We ran r2SCAN+rVV10 on C10H14CuIS2 in C2/m and found that its effective hole mass along a direction 11° from the a axis is 15 m_e, its hole effective mass along the b axis is 22 m_e and its hole effective mass mh* at 11° from the (001) normal is 35 m_e.

We ran DFT (r2SCAN) on Ge3Os2 in Pbcn and found that its hole effective mass along the b axis is 0.31 m_e, its hole eff. mass (a direction) is 0.56 m_e and its hole effective mass along c is 1.0 m_e.

When CuNaPuS3 in Cmcm is calculated with DFT (r2SCAN), the hole effective mass along c is 1.3 m_e, the hole eff. mass (a direction) is 4.7 m_e and the hole effective mass along the b axis is 6.8 m_e.

When Cl5NaTl4 in C2/m is calculated with r2SCAN+rVV10, the hole effective mass along the b axis is 0.88 m_e, the mh* (20° from c) is 1.2 m_e and the hole effective mass at 20° from the a* axis is 2.8 m_e.